{"compound": "CaRh2As2", "space_group": "#139", "method": "DFT-r2SCAN", "unit-cell volume [Å³]": 178.7, "number of atoms in the cell": 10}
{"compound": "Ti2Mo2CN", "space_group": "#119", "method": "PET-OMat-S (machine-learned potential)", "cell volume [Å³]": 153.1, "number of formula units Z": 2}
{"compound": "MgZnAl4O8", "space_group": "F-43m", "method": "DFT-PBEsol", "conventional cell volume (56 atoms) [Å³]": 532.0}
{"compound": "Ho3Ni6Ga2", "space_group": "#229", "method": "DFT-r2SCAN", "unit cell volume [Å³]": 679.8, "number of formula units Z": 4}
{"compound": "Ga4N2AsSb", "space_group": "#25", "method": "vdW-DF", "unit-cell volume (8 atoms) [Å³]": 165.1, "volume per atom [Å³]": 20.64}
{"compound": "La2SnS5", "space_group": "#55", "method": "DFT-r2SCAN", "volume of the conventional unit cell (Z = 2) [Å³]": 364.5, "volume per atom [Å³]": 22.78}
{"compound": "Pb3SnSeTe2S", "space_group": "#25", "method": "DFT-HSE06", "cell volume V (Z = 1) [Å³]": 246.7}
{"compound": "NbRuCoIr", "space_group": "#216", "method": "DFT-r2SCAN", "volume of the unit cell [Å³]": 232.3, "number of atoms in the cell": 16}
{"compound": "ZrAuCu4", "space_group": "F-43m", "method": "SevenNet-0 (machine-learned potential)", "unit cell volume (Z = 4) [Å³]": 342.9}
{"compound": "Tl2Hg4AlBr3Cl6", "space_group": "#2", "method": "HSEsol", "volume of the unit cell (32 atoms) [Å³]": 1075, "volume per atom [Å³]": 33.58}
{"compound": "Ge2Si", "space_group": "#12", "method": "DFT-PBEsol", "conventional cell volume [Å³]": 263.2, "number of formula units Z": 4}
{"compound": "Pt2Cu13", "space_group": "#2", "method": "PET-OMAD-S (machine-learned potential)", "unit cell volume (Z = 1) [Å³]": 178.5}